Compound & Space group & Method & Result & expt. \\
\hline
Fe$_5$Ge$_2$ & C2/m & r2SCAN & shear elastic modulus 55.4 GPa; modulus of elasticity 147 GPa; Poisson's ratio ν 0.33; calculated density 8.06 g/cc; bulk modulus −V(∂P/∂V) 142 GPa; elastic anisotropy index Aᵁ 3.3 & - \\
Fe$_4$CoGa & P4/mmm & r2SCAN & shear elastic modulus 57 GPa & - \\
AgAl3As2Te2 & P-4m2 & r2SCAN+rVV10 & shear elastic modulus 25 GPa; modulus of elasticity 66 GPa & - \\
LiScTeSe & P3m1 & r2SCAN & shear elastic modulus 14 GPa; modulus of elasticity 37 GPa & - \\
La3TiAs5 & P63/mcm & r2SCAN & shear elastic modulus 40.8 GPa; modulus of elasticity 103 GPa; Poisson's ratio ν 0.27; calculated density 6.62 g/cc; bulk modulus −V(∂P/∂V) 73.3 GPa; elastic anisotropy index Aᵁ 0.05 & - \\
Y2HfN3 & I4/mmm & r2SCAN & shear elastic modulus 147 GPa; modulus of elasticity 353 GPa; Poisson's ratio ν 0.20; calculated density 8.18 g/cc; bulk modulus −V(∂P/∂V) 197 GPa; elastic anisotropy index Aᵁ 0.03 & - \\
K$_2$Zn$_3$(SeO$_3$)$_4$ & C2/c & r2SCAN & shear elastic modulus 12.8 GPa; modulus of elasticity 33.7 GPa; Poisson's ratio ν 0.32; calculated density 3.83 g/cc; bulk modulus −V(∂P/∂V) 30.7 GPa; elastic anisotropy index Aᵁ 1.9 & density = 3.89 g/cm³ (calculated from X-ray cell) \\
Zr2TiO3 & P-62m & r2SCAN+U & shear elastic modulus 123 GPa; modulus of elasticity 303 GPa & - \\
PbCu3V2O8Cl2 & Ibam & r2SCAN & shear elastic modulus 37.3 GPa; modulus of elasticity 98.7 GPa; Poisson's ratio ν 0.32; calculated density 5.03 g/cc; bulk modulus −V(∂P/∂V) 91.1 GPa; elastic anisotropy index Aᵁ 0.32 & density = 4.97 g/cm³ (leningradite, single crystal, calculated from X-ray cell) \\
rock-salt scandium nitride & - & r2SCAN & shear elastic modulus 169 GPa; modulus of elasticity 401 GPa & - \\
SrNi$_2$S$_4$ & P2$_1$/m & r2SCAN & shear elastic modulus 27.8 GPa; modulus of elasticity 72.3 GPa; Poisson's ratio ν 0.30; calculated density 4.12 g/cc; bulk modulus −V(∂P/∂V) 58.3 GPa; elastic anisotropy index Aᵁ 0.85 & - \\
LaCuGe & P6$_3$/mmc & r2SCAN & shear elastic modulus 49 GPa; modulus of elasticity 122 GPa & - \\
Tb$_2$Pt$_6$Al & C2/m & r2SCAN+rVV10 & shear elastic modulus 60 GPa; modulus of elasticity 162 GPa & - \\
C$_{10}$H$_8$N$_2$O$_7$P$_2$Sn$_3$ & P-1 & r2SCAN+rVV10 & shear elastic modulus 11.3 GPa; modulus of elasticity 28.0 GPa; Poisson's ratio ν 0.24; calculated density 2.91 g/cc; bulk modulus −V(∂P/∂V) 13.6 GPa; elastic anisotropy index Aᵁ 2.4 & - \\
Sc$_5$O$_5$N & C2/m & r2SCAN & shear elastic modulus 117 GPa; modulus of elasticity 288 GPa; Poisson's ratio ν 0.23; calculated density 4.14 g/cc; bulk modulus −V(∂P/∂V) 179 GPa; elastic anisotropy index Aᵁ 0.14 & - \\
Ca$_5$Y$_3$Se$_8$ & R-3m & r2SCAN+rVV10 & shear elastic modulus 42.5 GPa; modulus of elasticity 105 GPa; Poisson's ratio ν 0.23; calculated density 4.62 g/cc; bulk modulus −V(∂P/∂V) 65.1 GPa; elastic anisotropy index Aᵁ 0.93 & - \\